According to r²SCAN, Y4MgAg2Zn in R-3m has a bulk modulus B_0 of 61 GPa.
According to r²SCAN, SrMnO2 in P2/c has a bulk modulus B_0 of 84 GPa.
At the r2SCAN+rVV10 level, GeSbS in C2/m shows a bulk modulus B_0 of 28 GPa.
According to r²SCAN, tetragonal SrZn4Ge3 in P4/mmm, tetragonal has a bulk modulus B_0 of 67 GPa.
According to PBEsol, BGa4P4Sb in R3m has a bulk modulus B_0 of 82 GPa.
At the r²SCAN level, BaGaO3 in Cmcm shows a bulk modulus B_0 of 110 GPa.
According to r²SCAN, tetragonal Mg2AuGe in P4/mmm, tetragonal has a bulk modulus B_0 of 72 GPa.
At the PBEsol level, cubic Li2ZnSi in F-43m, cubic shows a bulk modulus B_0 of 62 GPa.